At the HSE06 level, Na$_{2}$ThTeO$_{6}$ (R$\bar{3}$) shows a theoretical energy gap of 5.14 eV.
According to r2SCAN, Ca3GeO (Pnma) (at 300 K) has a lattice thermal conductivity of 2.9 W/(m K), an isotopically pure lattice thermal conductivity of 2.9 W/(m K), a κ$_{lat}$ (grain size 100 nm) of 2.6 W/(m K), a lattice thermal diffusivity of 1.6 mm²/s, an isochoric heat capacity per unit volume of 1.81 MJ/(m³ K) and a heat-capacity-weighted phonon–phonon linewidth in per cent of frequency of 2.3.
According to HSE06, CdAlBiS (R3m) has a theoretical direct gap E$_{g}$,dir of 0.224 eV.
According to r2SCAN, NbNi$_{5}$Cu$_{2}$ (I4/mmm) has a modulus of rigidity of 85.2 GPa, an elastic modulus of 225 GPa, a Poisson's coefficient ν of 0.32, a ρ of 9.28 g/cc, a bulk modulus −V(∂P/∂V) of 208 GPa and a universal elastic anisotropy (A$_{U}$) of 0.83.
According to r2SCAN+rVV10, Y2AgTe (Cmcm) has a modulus of rigidity of 30.0 GPa, an elastic modulus of 78.6 GPa, a Poisson's coefficient ν of 0.31, a ρ of 6.39 g/cc, a bulk modulus −V(∂P/∂V) of 67.9 GPa and a universal elastic anisotropy (A$_{U}$) of 1.9.
At the r2SCAN level, Am4Cm6O19 (Cm) shows a mean Bader effective charge Q$_{B}$ of Am of 2.39 e, an average Bader charge of Cm of 2.24 e and a mean Bader effective charge Q$_{B}$ of O of -1.21 e.
According to r2SCAN+U, CrV$_{2}$O$_{5}$ (Cc) has a hole effective mass along b of 6.0 m₀, a m* of holes at 2° from the a-axis of 7.3 m₀ and a hole eff. mass (2° from ab-plane normal) of 12 m₀.
According to r2SCAN, Mg$_{4}$Pd$_{2}$Zn$_{3}$ (P$\bar{3}$m1) has a mean Bader effective charge Q$_{B}$ of Mg of 1.56 e, a mean Bader effective charge Q$_{B}$ of Pd of -1.95 e and a mean Bader effective charge Q$_{B}$ of Zn of -0.78 e.